Hf2W3Mn in R-3m; MACE-MPA-0 (machine-learned potential); formation enthalpy -0.19 eV/atom
Ca₂Sc₃InO₈ in Cm; HSE06; formation enthalpy -3.15 eV/atom
LiIn(CO3)2 in R-3; r²SCAN; formation enthalpy -1.75 eV/atom
Ba₂LaCu₆ in P6/mmm; r²SCAN; formation enthalpy -0.02 eV/atom
LuZr₅Ge₄ in Amm2; r²SCAN; formation enthalpy -0.86 eV/atom
HfCo₃Al₂ in P4/mmm; r²SCAN; formation enthalpy -0.43 eV/atom
Bi₃CoNb₁₂O₃₆ in P1; r²SCAN; formation enthalpy -2.56 eV/atom
Sr2CaPd2Pt7 in R-3m; r²SCAN; formation enthalpy -0.77 eV/atom
Zr₆Rh₅Pd in Immm; r²SCAN; formation enthalpy -0.76 eV/atom
Sc₂TaNbSe₈ in C2; HSE06; formation enthalpy -1.11 eV/atom
Sr₂Ga₃Al₄Ge in P4̄m2; r²SCAN; formation enthalpy -0.39 eV/atom
TaNb₂MoS₈ in P6̄m2; MACE-MPA-0 (machine-learned potential) (remark: doubtful: it includes the strain energy of another functional's geometry); formation enthalpy -0.97 eV/atom
MnInGaAlO₆ in P31m; r²SCAN; formation enthalpy -2.25 eV/atom
Ba₂CuMgSb₂F₁₄ in P1̄; r2SCAN+U; formation enthalpy -3.08 eV/atom
LuHBr₂ in P6₃/mmc; r2SCAN+D3(BJ); formation enthalpy -1.82 eV/atom
Sc₃ReO in C2/m; r²SCAN; formation enthalpy -1.38 eV/atom